Mg14MnBi (space group P-6m2, No. 187) | r²SCAN | volume: 22.4 Å3/atom
CaPu(PO4)2 (space group C2/m, No. 12) | r²SCAN | N_v at 300 K: 3.5e+20 cm^-3 | E(VB) − E(VB−1) in the spin channel of the valence-band maximum: 0.00 eV | energy spacing ΔE between the α- and β-spin valence-band tops: 0.20 eV
Zr6Re6AlSi5 (space group P-62m, No. 189) | r²SCAN | modulus of rigidity: 131 GPa | elastic modulus: 326 GPa
C10H8ClN3 (space group P-1, No. 2) | PBEsol+D3 | computed lowest direct bandgap: 2.744 eV
hexagonal Ru(0001)/rhombohedral MoS2(0001) interface | r2SCAN+rVV10 (remark: this method failed a lab check: work of separation) | interfacial work of separation: 1.66 J/m²
CaSc2VO6 (space group P1, No. 1), temperature: 600 K | r2SCAN+U | 50% thermal conductivity accumulation frequency at 100 nm grain size: 82 cm^-1 | 90% thermal conductivity accumulation frequency at 100 nm grain size: 252 cm^-1
β-BiFeO3 | r2SCAN+U | average Bader charge of Bi: 1.97 e | average Bader charge of Fe: 1.90 e | average Bader charge of O: -1.29 e
Cs2Cr(SO4)2·6H2O (space group P21/c, No. 14) | r2SCAN+U | energy above the convex hull: 31 meV atom⁻¹ | theoretical density: 2.75 g/cc
Ti5VC6 (space group C2/m, No. 12) | r²SCAN | dω/dP of the highest-frequency phonon: 3.0 cm-1/GPa | Gruneisen parameter of the highest phonon mode: 1.11 | minimum Grüneisen coefficient of vibrational modes with wavenumbers of at least 50 cm-1: 1.11 | elastic bulk modulus: 273 GPa
UOF4 (space group R3m, No. 160), conduction-band electrons | HSE06 + SOC (remark: The electrons are so heavy that they may hop rather than move in bands, which the calculation assumes) | thermopower at 900 K for a doping level of 1e+18 cm⁻³: -884 μV K⁻¹ | thermopower at 900 K for a doping level of 1e+19 cm⁻³: -686 μV K⁻¹ | thermopower at 900 K for a doping level of 1e+20 cm⁻³: -487 μV K⁻¹ | thermopower at 900 K for a doping level of 1e+21 cm⁻³: -289 μV K⁻¹
P4O7 (space group P21/c) | r2SCAN+rVV10 | energy above the convex hull: 120 meV atom⁻¹ | cohesion energy: 4.91 eV atom⁻¹ | theoretical density: 2.57 g/cc
YAg2In (space group P63/mmc, No. 194) | r²SCAN | unscreened Drude plasma energy: 4.54 eV | minimum principal-axis bare plasma energy ħω_p,min: 3.91 eV | lowest plasmon energy ħω_pl: 11.14 eV | fraction of incident sunlight absorbed by an opaque specimen: 42 % | visible light transmission (VLT) through a 10 nm film: 30 % | spectral width of the hyperbolic regime: 0.00 eV